Computed values

orthorhombic Au5Y2Si3 [Cmc2_1, #36] / r2SCAN meta-GGA / plasma frequency 3.02 eV / rms Fermi velocity 5.36 ×10⁵ m/s / resistivity times mean free path 30.0 ×10⁻¹⁶ Ω m² / lowest plasma frequency 1.45 eV / highest plasma frequency 4.31 eV / resistivity times mean free path along best axis 15.6 ×10⁻¹⁶ Ω m²
orthorhombic SnCdPb2Te4 [Cccm, #66] / r2SCAN meta-GGA / density 7.393 g/cm³ / mean distance to the nearest neighbour 3.141 Å / lattice constant a 9.017 Å / lattice constant b 12.76 Å / lattice constant c 9.023 Å
cubic AlNi24Fe3Si4 [Pm-3m, #221], (110) slab / r2SCAN meta-GGA / surface energy 2.50 J/m²
trigonal CdMgSSe [P3m1, #156], (11-20) slab, 10.4 Å film / HSE12 / calculated smallest direct gap 3.510 eV
tetragonal CoMn4Hf5 [P4/mmm, #123] / MACE-MPA-0 (machine-learned potential) / lowest optical phonon at the zone centre (negative if imaginary) 46.54 cm⁻¹
Cs2AuCl5 [I4mm] / r²SCAN+rVV10 / distance to the next valence band 0.32 eV
tetragonal TaGdSi [P4/nmm, #129] / r2SCAN meta-GGA / calculated band gap 0.00 eV
monoclinic RhLi2KF6 [C2/c, #15] / r2SCAN meta-GGA / mean Bader basin volume (K) 19.6 Å³ / mean Bader basin volume (Li) 3.1 Å³ / mean Bader basin volume (Rh) 12.2 Å³ / mean Bader basin volume (F) 14.9 Å³
triclinic Gd4CaO7 [P-1, #2] / r2SCAN meta-GGA / elastic constant (C24) 15.1 GPa / elastic constant (C25) 0.2 GPa / elastic constant (C26) -0.4 GPa / elastic constant (C34) 15.7 GPa / elastic constant (C35) -0.4 GPa / elastic constant (C36) -0.3 GPa
Cmcm Y3Ge4(001) on P-3m1 MgAl2C2(10-11) / r²SCAN+rVV10 with HSE06 band edges (remark: this method failed a lab check: a barrier's change between two metals on one substrate) / electron barrier 1.47 eV / hole barrier 1.06 eV
orthorhombic FeMnGe [Pnma, #62] / r2SCAN meta-GGA (remark: metallic, and in good metals electrons carry most of the heat) / bulk over shear modulus 2.33 / longitudinal sound speed 4.71 km/s / transverse sound speed 2.46 km/s / mean sound speed 2.75 km/s / Debye temperature 349 K / minimum lattice thermal conductivity 0.97 W/(m K)
monoclinic VTiCrS4 [Cm, #8] / r2SCAN meta-GGA / volume 17.1 Å³ per atom